{"compound": "Au4 Cs3 Rb1", "space_group": "Pm3̄m", "method": "r²SCAN", "cell volume [Å³]": 374.8, "number of formula units Z": 1}
{"compound": "La2Rh2In", "space_group": "P4/mbm", "method": "r²SCAN", "cell volume (Z = 2) [Å³]": 233.9, "volume per atom [Å³]": 23.39}
{"compound": "Br1 Cl4 Cr1 Tl3", "space_group": "I4/mcm", "method": "r²SCAN+U+rVV10", "cell volume (36 atoms) [Å³]": 1022}
{"compound": "Sc2NiZn16", "space_group": "R3m", "method": "r²SCAN", "cell volume (hexagonal axes, Z = 3) [Å³]": 837.3}
{"compound": "Cd1 S2 Zn1", "space_group": "P3m1", "method": "GGA-PBE", "cell volume (4 atoms) [Å³]": 92.16}
{"compound": "Hf2 Mo1 N6 Zr3", "space_group": "Cm", "method": "GGA-PBE", "cell volume (Z = 2) [Å³]": 278.6, "volume per atom [Å³]": 11.61}
{"compound": "Ga2 Ge1 Mg1 N4", "space_group": "Pmn2₁", "method": "r²SCAN+rVV10", "cell volume [Å³]": 184.2, "number of formula units Z": 2}
{"compound": "Cd1 Cu2 Ge1 S2 Se2", "space_group": "Fmm2", "method": "GGA-PBEsol", "cell volume [Å³]": 669.4, "number of atoms in the cell": 32}
{"compound": "Hg2 In2 Mg1 Sr1", "space_group": "P3̄m1", "method": "HSE", "cell volume [Å³]": 160.5, "number of atoms in the cell": 6}
{"compound": "As1 Ba1 O6 V1", "space_group": "P312", "method": "r²SCAN+D3(BJ)", "cell volume (9 atoms) [Å³]": 122.4}
{"compound": "rocksalt PbSe", "space_group": "Fm3̄m", "method": "GGA-PBE", "cell volume [Å³]": 245.1, "number of formula units Z": 4}
{"compound": "Cu3 F2 Se1", "space_group": "Immm", "method": "r²SCAN", "cell volume (Z = 2) [Å³]": 163.5}
{"compound": "Al1 Au1 Se2", "space_group": "R3m", "method": "vdW-DF-cx", "cell volume (hexagonal axes) [Å³]": 308.8, "number of atoms in the cell": 12}
{"compound": "Sn1 Zr2", "space_group": "P6₃/mmc", "method": "PET-OMat-S (machine-learned potential)", "cell volume [Å³]": 134.0, "number of formula units Z": 2, "volume per atom [Å³]": 22.34}
{"compound": "Fe1 Ge1 Sb2", "space_group": "I4̄2d", "method": "r²SCAN", "cell volume [Å³]": 449.0, "number of formula units Z": 4, "volume per atom [Å³]": 28.06}
{"compound": "Ce2 Cl6 Li1", "space_group": "P2₁/c", "method": "r²SCAN+U", "cell volume [Å³]": 443.5, "number of atoms in the cell": 18}